First-principles data

1. rhombohedral B3 Np1 in R-3m: PBE density 9.66 g/cm³, energy above competing phases 319 meV/atom, cohesive energy 6.09 eV/atom, states at Fermi level 0.98 per eV per atom